Task: estimate the r²SCAN result for NiPdH₂ (I4₁/amd).
Answer: cell volume (16 atoms) 120.5 Å³ and volume per atom 7.530 Å³

Task: estimate the r²SCAN result for TiMoC (I4̄m2).
Answer: unit-cell volume (Z = 4) 154.9 Å³ and volume per atom 12.91 Å³

Task: estimate the GGA-PBEsol result for Cd5S3SeTe (Imm2).
Answer: cell volume V (20 atoms) 541.9 Å³

Task: estimate the HSE result for Ag3AsS4 (I-42m).
Answer: conventional cell volume 369.8 Å³ and number of formula units Z 2

Q: What does GGA-PBEsol give for RuMoN₂ (R3̄m)?
A: The unit cell volume (hexagonal axes) is 115.3 Å³ and the number of atoms in the cell is 12.

Q: What does r²SCAN give for EuTiCr₃As₅ (P6₃mc)?
A: The conventional cell volume (Z = 2) is 390.0 Å³.

Q: What does r²SCAN give for CsAuHg (Pnma)?
A: The unit cell volume (Z = 8) is 934.8 Å³ and the volume per atom is 38.95 Å³.

Q: What does MACE-MPA-0 (machine-learned potential) give for NiAs-type titanium arsenide?
A: The unit cell volume is 72.34 Å³ and the number of atoms in the cell is 4.